Q: What does r²SCAN give for U2RhSi3 (space group P6/mmm)?
A: The magnetization M is 0.00 Bohr magnetons per atom.

Q: What does r²SCAN give for CrMnGaC (space group P-6m2)?
A: The magnetization M is 0.00 Bohr magnetons per atom.

Task: estimate the r²SCAN result for CoPdNi4 (space group Cmmm) (+2.25% biaxial strain in the (001) plane).
Answer: magnetization M 0.89 Bohr magnetons per atom

Task: estimate the r²SCAN result for Y2CuGe4O12 (space group P-1).
Answer: magnetization M 0.05 Bohr magnetons per atom

Q: What does r²SCAN+rVV10 give for Pb2 S6 Tl3 U1 (space group C2/m)?
A: The magnetization M is 0.00 Bohr magnetons per atom.

Task: estimate the HSE06 result for C15 Laves phase CeIr₂.
Answer: magnetization M 0.33 Bohr magnetons per atom

Task: estimate the LDA result for a (1 1 0)-oriented surface of NpSe (neptunium monoselenide) (space group Fm3̄m) (10.1 Å thick film).
Answer: magnetization M 2.19 Bohr magnetons per atom

Q: What does r²SCAN+rVV10 give for C₆H₁₂Br₂N₄NiO₂ (space group P2₁/c)?
A: The magnetization M is 0.00 Bohr magnetons per atom.